Within DFT (PBEsol), Al2AsP (space group R-3m) is found to have a lowest zone-center optical phonon frequency (negative if imaginary) of 138.2 cm^-1. TiNb3S6 (space group P6322) was studied in DFT (r2SCAN), where its density equals 4.73 g/cm^3, its signed distance to the hull of all other phases (positive above) equals -37 meV atom⁻¹, its cohesion energy equals 5.64 eV/atom and its DOS at the Fermi level equals 0.03 per eV per atom.